With DFT (PBE), we obtain for titanium orthosilicate (TiSiO₄) (F4̄3m) a unit cell volume (Z = 4) of 502.6 Å³ and a volume per atom of 20.94 Å³.